{"compound": "MnLi3Zn4", "space_group": "P4/mmm", "method": "PBEsol", "magnetic moment [μB/atom]": 0.33}
{"compound": "Ca3Cu11", "space_group": "Immm", "method": "r2SCAN", "volume per atom [Å³/atom]": 16.4}
{"compound": "Al0.7Lu0.3O0.91N0.39 on a GaN substrate", "method": "r²SCAN with hybrid band edges", "remark": "a learned potential made the glass", "ΔEv (hole barrier) [eV]": 0.227}
{"compound": "rhombohedral PaSc3Ru3", "space_group": "No. 160", "method": "r2SCAN", "lightness (L*)": 78, "CIELAB a*": -1, "CIE b*": 1, "chroma C*": 1}
{"compound": "orthorhombic LaZnAl", "space_group": "No. 74", "method": "r2SCAN", "Vzz(La) [×10²¹ V/m²]": 5.34, "EFG asymmetry (La)": 0.96, "La quadrupolar coupling magnitude [MHz]": 26.6, "highest pure quadrupole resonance frequency of lanthanum [MHz]": 5.14, "Vzz(Zn) [×10²¹ V/m²]": 1.53, "EFG asymmetry (Zn)": 0.87}
{"compound": "Zr8Fe2InGa5", "space_group": "I4/mmm", "method": "r2SCAN", "enthalpy of formation [eV atom⁻¹]": -0.37}
{"compound": "cubic ZnTe", "space_group": "No. 216", "method": "HSE06", "calculated direct gap Eg^dir [eV]": 2.24, "calculated energy gap including spin-orbit interaction [eV]": 1.93, "expt.": "band gap 2.2 eV (approximate), band gap 2.28 eV (298 K)"}
{"compound": "rhombohedral BaGeF6", "space_group": "No. 166", "system": "F vacancy", "method": "r²SCAN with HSE06 band edges", "unpaired-electron count n_unp at a net charge of +1": 0.00, "unpaired-electron count n_unp at a net charge of 0": 1, "unpaired-electron count n_unp at a net charge of -1": 0.00}
{"compound": "monoclinic Ba5Sn4", "space_group": "No. 12", "method": "r2SCAN", "per-atom electron population of the occupied Ba(5p) states": 6.0, "EF-referenced center of mass of the occupied Ba 5p partial DOS [eV]": -14.40, "per-atom electron population of the occupied Sn(5s) states": 1.6, "EF-referenced center of mass of the occupied Sn 5s partial DOS [eV]": -6.96, "per-atom electron population of the occupied Sn(5p) states": 3.8, "EF-referenced center of mass of the occupied Sn 5p partial DOS [eV]": -1.62}
{"compound": "orthorhombic Hf3Ge2P", "space_group": "No. 71", "method": "r2SCAN", "per-atom electron population of the occupied P(3p) states": 3.8, "EF-referenced center of mass of the occupied P 3p partial DOS [eV]": -4.31}
{"compound": "brookite (TiO2)", "system": "Al incorporated on the Ti sublattice, growth conditions most conducive to defect formation", "method": "r²SCAN with HSE06 band edges", "ΔEf(q = -1) with the Fermi energy at the VBM [eV]": 2.44}
{"compound": "LaYAg2Te4", "space_group": "P21", "method": "PBEsol", "volume per atom [Å³/atom]": 29.7}